First-principles data

crystal; theory; result
tetragonal Ba2SnO4(001) on a hexagonal perovskite Ba5Ta4O15(0001) substrate; r2SCAN+rVV10; "work of interfacial separation 0.693 J m⁻²; closest atomic contact across the interface 2.58 Å; potential step due to the interface dipole 0.0334 eV"
Pbcn W2C(010) on C2/c Pd5B2(11-1); r2SCAN+rVV10; "work of interfacial separation 3.78 J m⁻²; closest atomic contact across the interface 1.58 Å; work function of W2C minus that of Pd5B2 -0.07 eV"